Computed values

Formula & Space group & Case & Method & Remark & Result \\
\hline
AlGa2N3 & Imm2 & - & AMSET without the carriers' screening of phonons (r²SCAN's bands fitted to HSE06's, with spin-orbit coupling) & - & hole mobility at 600 K (AMSET) 14 cm² V⁻¹ s⁻¹; AMSET-calculated p-type power factor maximized over carrier concentration at 600 K 18.2 μW/(cm K²); AMSET thermopower at 600 K for 10¹⁹ cm⁻³ hole doping 490 μV K⁻¹; ZT_max (p-type, T = 600 K, κ_ph assumed) 0.70; AMSET hole mobility along the second-best axis at 600 K 12 cm² V⁻¹ s⁻¹; polar optical phonon scattering rate of holes in the pure crystal at 600 K 102.3 per ps \\
Sn4InAu3Ba2 & P-4m2 & - & r²SCAN & - & Fermi-level DOS including spin-orbit effects 0.32 per eV per atom \\
Zr5Mn4Cu & P4/mmm & - & r²SCAN & metallic, and in good metals electrons carry most of the heat & K/G 2.15; longitudinal sound velocity v_L 4.66 km/s; transverse sound velocity 2.49 km/s; mean sound velocity v_m 2.79 km/s; Debye temperature 312 K; κ_ph,min 0.76 W/(m K) \\
NiBaSe2O8 & R-3 & - & r²SCAN & - & mean atomic volume 13.6 Å3/atom \\
Pa4Na3RbO12 & Im-3 & - & r²SCAN & - & energy above hull (E_hull) 15 meV/atom; energy of cohesion 6.49 eV per atom; ρ_calc 6.99 g/cm^3; SOC-corrected formation energy -3.335 eV per atom \\
PrKO2 & R-3m & - & r²SCAN shifted to the HSE06 gap & - & ordinary-ray index of refraction at a wavelength of 589 nm 1.91; n (E ∥ c, λ = 589 nm) 1.81 \\
NpCrCaO6 & C2/c & - & r²SCAN & - & local magnetic moment on Cr 1.56 μB; local magnetic moment on Np 1.09 μB \\
AlB2P3 & Pmm2 & neutral vacant P site (Va_P) (next to 4 B), 48-atom supercell, referenced to the pure elements & GGA-PBEsol & - & E_form 4.91 eV \\